Computed values

Within r2SCAN+rVV10, Ca5Au2Sb5 [C2/m] is found to have an energy above hull of 53 meV/atom, a cohesive energy of 3.67 eV/atom, a states at Fermi level of 0.31 per eV per atom, an unenhanced Sommerfeld coefficient of 8.6 mJ/(mol K²), a density of 6.08 g/cm³ and a formation energy with spin-orbit coupling of -0.950 eV/atom.
TiMnFeSb [F-43m] was studied in r2SCAN, where its energy above hull equals 170 meV/atom, its cohesive energy equals 3.91 eV/atom, its states at Fermi level equals 0.88 per eV per atom, its unenhanced Sommerfeld coefficient equals 8.28 mJ/(mol K²), its density equals 7.62 g/cm³ and its formation energy with spin-orbit coupling equals -0.130 eV/atom.
Within r2SCAN, Y3Rh4Zn4 [Immm] is found to have an energy above hull of 50 meV/atom, a cohesive energy of 4.29 eV/atom, a states at Fermi level of 0.42 per eV per atom, an unenhanced Sommerfeld coefficient of 10.8 mJ/(mol K²) and a density of 7.87 g/cm³.
AgBiSbS4 [Imma] was studied in r2SCAN+rVV10, where its energy above hull equals 70 meV/atom, its cohesive energy equals 3.22 eV/atom, its states at Fermi level equals 0.41 per eV per atom, its unenhanced Sommerfeld coefficient equals 6.72 mJ/(mol K²), its density equals 5.46 g/cm³ and its formation energy with spin-orbit coupling equals -0.190 eV/atom.
Sr2Au4Ge3Si [P-4m2] was studied in r2SCAN, where its energy above hull equals 37 meV/atom, its cohesive energy equals 3.85 eV/atom, its states at Fermi level equals 0.36 per eV per atom, its unenhanced Sommerfeld coefficient equals 8.5 mJ/(mol K²), its density equals 9.49 g/cm³ and its formation energy with spin-orbit coupling equals -0.518 eV/atom.
SmMn6Sn6 [P6/mmm] was studied in r2SCAN, where its energy above hull equals 7 meV/atom, its states at Fermi level equals 0.55 per eV per atom, its unenhanced Sommerfeld coefficient equals 16.9 mJ/(mol K²), its density equals 7.63 g/cm³, its net moment without 4f moments equals 21.20 μB per formula unit and its formation energy with spin-orbit coupling equals -0.195 eV/atom.
PdCu [R-3m] was studied in r2SCAN, where its energy above hull equals 38 meV/atom, its cohesive energy equals 4.08 eV/atom, its states at Fermi level equals 0.45 per eV per atom, its unenhanced Sommerfeld coefficient equals 2.12 mJ/(mol K²) and its density equals 10.56 g/cm³.
Within r2SCAN, Cr3RuN [Pm-3m] is found to have an energy above hull of 192 meV/atom, a cohesive energy of 4.46 eV/atom, a states at Fermi level of 0.93 per eV per atom, an unenhanced Sommerfeld coefficient of 10.95 mJ/(mol K²) and a density of 7.63 g/cm³.
Mn3Fe2 [P4132] was studied in r2SCAN, where its energy above hull equals 106 meV/atom, its cohesive energy equals 3.70 eV/atom, its states at Fermi level equals 0.83 per eV per atom, its unenhanced Sommerfeld coefficient equals 9.75 mJ/(mol K²) and its density equals 7.00 g/cm³.
Within r2SCAN, CuTi4N3 [P63/mmc] is found to have an energy above hull of 78 meV/atom, a cohesive energy of 6.10 eV/atom, a states at Fermi level of 0.40 per eV per atom, an unenhanced Sommerfeld coefficient of 7.44 mJ/(mol K²) and a density of 5.63 g/cm³.
Within r2SCAN, SrYMg30O32 [P4/mmm] is found to have an energy above hull of 98 meV/atom, a cohesive energy of 5.20 eV/atom, a states at Fermi level of 0.03 per eV per atom, an unenhanced Sommerfeld coefficient of 3.8 mJ/(mol K²) and a density of 3.71 g/cm³.
Within r2SCAN, BaPd4SnAs2 [P4/mmm] is found to have an energy above hull of 77 meV/atom, a cohesive energy of 4.08 eV/atom, a states at Fermi level of 0.48 per eV per atom, an unenhanced Sommerfeld coefficient of 8.96 mJ/(mol K²), a density of 8.43 g/cm³ and a formation energy with spin-orbit coupling of -0.650 eV/atom.